r²SCAN+D3(BJ) predicts that In6Se5S (space group P3m1) has an a-axis lattice constant of 3.999 Å and a c lattice constant of 25.12 Å. r²SCAN + spin-orbit coupling gives FePd4Zn (space group P4/mmm) a magnetocrystalline anisotropy K of -1.48 MJ/m³ and a magnetocrystalline anisotropy energy of -0.79 meV per magnetic atom. r²SCAN predicts that TaPd6Cd (space group P4/mmm) (species: H2O O2) has a −ΔE_rxn for H2O uptake of 1.21 eV per molecule, a relative mass taken up as H2O in the first step of 4.8 %, a −ΔE_rxn for O2 uptake of 6.80 eV per molecule and a relative mass taken up as O2 in the first step of 2.7 %. BEEF-vdW predicts that In4GaPAs4 (space group Imm2) (-2.4% uniaxial strain along [010], other dimensions held) has a softest optical mode frequency at q = 0 (negative if unstable) of 42.26 1/cm. HSE06 gives pyrite-type IrO2 a calculated single-spin-channel band gap of 2.55 eV. r²SCAN predicts that Th2BeSiC (space group P2_1/m) has a bare Drude plasma energy of 2.37 eV, an unscreened plasma energy (minimum over polarisation directions) of 2.30 eV, a position of the lowest plasmon resonance of 15.08 eV, a solar-weighted absorptance of an optically thick sample of 50 %, a luminous transmittance T_lum for a 10 nm thin film of 32 % and a hyperbolic bandwidth of 0.00 eV. r²SCAN+rVV10 predicts that an ultrathin sheet of NiCuS4 has a work function of 5.12 eV. r²SCAN gives MnNi3Al2 (space group P-3m1) a principal component of the electric field gradient at the manganese site of -0.62 ×10²¹ V/m², an EFG asymmetry parameter η at the Mn site of 0.00, a magnitude of C_Q(Mn) of 4.93 MHz, a highest pure quadrupole resonance frequency of manganese of 1.48 MHz, a principal component of the electric field gradient at the aluminum site of 0.40 ×10²¹ V/m² and an EFG asymmetry parameter η at the Al site of 0.00. PET-OMat-S (machine-learned potential) predicts that SrCdC2N4 (space group R-3m) (1:1 superlattice) has a formation enthalpy of -0.45 eV per atom. r²SCAN predicts that Sr2PtSi3 (space group Fmmm) has a mean atoms-in-molecules (AIM) basin volume for Sr of 19.0 Å³, a mean atoms-in-molecules (AIM) basin volume for Pt of 30.9 Å³ and a mean atoms-in-molecules (AIM) basin volume for Si of 23.2 Å³. WC predicts that Au7Cu2 (space group C2/m) has a calculated E_gap of 0.00 eV. r²SCAN+rVV10 gives a hexagonal WS2 (0001)/rhombohedral MoS2 (0001) junction an ideal work of separation of 0.363 J/m^2, a shortest interatomic distance across the interface of 3.54 Å and an interface dipole potential of -0.0322 eV. Stillinger-Weber (force field) predicts that HgCd3S3Te (space group P3m1) has a compression modulus of 57 GPa. r²SCAN+U predicts that La2CoSnO6 (space group P2_1/c) has a d ln M/d ln V of 0.02 and an inverse volume compressibility of 156 GPa. r²SCAN predicts that the (100) surface of InGa2P2Sb (space group Imm2) (film 8.1 angstroms in thickness) has a surface electron affinity (EA) of 3.92 eV. r²SCAN predicts that YRhZn3 (space group P2_1/m) has a principal component of the electric field gradient at the yttrium site of 5.54 ×10²¹ V/m², an EFG asymmetry parameter η at the Y site of 0.86, a principal component of the electric field gradient at the rhodium site of -3.11 ×10²¹ V/m² and an EFG asymmetry parameter η at the Rh site of 0.45.